First-principles data

At the r2SCAN level, the (001) surface plane of Y4ZrN5 (I4/m) (Y4ZrN5 termination above Y4ZrN5) shows a work function of 1.80 eV.
At the r2SCAN+rVV10 with HSE06 band edges level, a vacancy on the indium sublattice (V_In) in InAl3Sb4 (P-43m) shows a zero phonon line (electron capture at charge -1) of 0.87 eV, a relaxation energy (electron capture at charge -1) of 0.16 eV, a mean phonon energy (electron capture at charge -1) of 22 meV and an emission peak if radiative (electron capture at charge -1) of 0.71 eV.
At the TM level, Sc2Pt3Pd3 (Pmmm) shows a formation energy of -0.90 eV per atom.
According to HSE06, KGaO2 (I-42d) has a calculated band gap of 4.82 eV.